With rev-vdW-DF2, we obtain for neutral antisite Sc on the Ir sublattice (Sc$_{Ir}$) in Sc$_{3}$Ir$_{3}$Ge$_{2}$Si in P31m (27 atoms per supercell, pure elements as reference) (remark: doubtful: it includes the strain energy of another functional's geometry) a defect formation energy of 1.0 eV.
Calculations on LiMgAlF$_{6}$ in P321 with HSE06 yield an electronic permittivity of 1.94, a refractive index of 1.39, a birefringence of 0.007, a reflectance below the gap of 0.027 and an electronic polarisability of 5.09 Å³ per formula unit.